At the DFT-PBEsol level, HfV<sub>3</sub>O<sub>8</sub> [P2/m] shows a cell volume of 124.3 Å³ and a number of atoms in the cell of 12.
According to PET-OMat-S (machine-learned potential), TiPtPdAu [I-4m2] has a cell volume of 126.3 Å³, a number of atoms in the cell of 8 and a volume per atom of 15.79 Å³.
According to PET-OMat-S (machine-learned potential), Zr<sub>4</sub>FeNi [P4/mmm] has a cell volume of 110.2 Å³ and a number of formula units Z of 1.
At the DFT-HSE06 level, Y2OsNiGe4 [Pm] (remark: doubtful: this method may have relaxed the cell to another structure than the given one) shows a cell volume of 148.3 Å³ and a number of atoms in the cell of 8.
According to MACE-MPA-0 (machine-learned potential), CoFePdNi<sub>5</sub> [P4/mmm] has a cell volume of 93.63 Å³ and a number of atoms in the cell of 8.
According to PET-OMat-S (machine-learned potential), V<sub>3</sub>Sn [P4/mmm] has a cell volume (4 atoms) of 61.56 Å³.
At the DFT-r2SCAN level, CaMgV<sub>4</sub>O<sub>10</sub> [Amm2] shows a cell volume (Z = 2) of 429.5 Å³.
At the HSEsol level, GaAl<sub>5</sub>NAs<sub>5</sub> [P3m1] shows a cell volume (12 atoms) of 242.7 Å³.
According to DFT-PBE, TiHfCN [Cm] has a cell volume of 177.6 Å³ and a number of atoms in the cell of 16.
At the HSE06+D3 level, CuIn<sub>3</sub>Sb<sub>2</sub>Te<sub>2</sub> [P-4m2] shows a cell volume of 249.4 Å³, a number of formula units Z of 1 and a volume per atom of 31.18 Å³.
At the r²SCAN+rVV10 level, AuSb<sub>2</sub>Xe<sub>2</sub>F<sub>12</sub> [P-1] shows a cell volume (17 atoms) of 299.0 Å³ and a volume per atom of 17.59 Å³.
At the DFT-r2SCAN level, Y<sub>2</sub>NOCl [P3m1] shows a cell volume of 88.36 Å³, a number of formula units Z of 1 and a volume per atom of 17.67 Å³.